Simulation summary

tetragonal Nb5Si3 (niobium silicide) in I4/mcm, at 600 kelvin by r²SCAN -> ω at 50% κph accumulation (100 nm grains) 107 cm-1, ω at 90% κph accumulation (100 nm grains) 190 cm-1